When rhombohedral Bi$_2$Sn$_3$P$_6$ (space group No. 160) is calculated with PBEsol, the conventional cell volume (hexagonal axes, Z = 3) is 721.3 Å³.
We ran r2SCAN+rVV10 on trigonal CdGeI$_4$ (space group No. 164) and found that its unit cell volume (Z = 1) is 214.2 Å³.
When monoclinic B$_5$N$_2$Sb$_2$As (space group No. 5) is calculated with PET-MAD-S 1.6 (machine-learned potential), the cell volume is 232.4 Å³ and the number of atoms in the cell is 20.
We ran r2SCAN on orthorhombic CoNi$_2$Pt (space group No. 25) and found that its conventional cell volume (Z = 1) is 47.92 Å³.